{"formula": "CdSiSeTe2", "sg": "R3m, No. 160", "case": "-3.6% biaxial strain in the (0001) plane", "xc": "LDA", "volume [Å³ per atom]": 23.9}
{"formula": "HfO2: polar orthorhombic HfO2 with 2 La and 2 H added, and 2 Hf and 1 O removed, in charge state −2, structure 4ddb76", "xc": "PBEsol", "energy from the start [eV]": -4.14}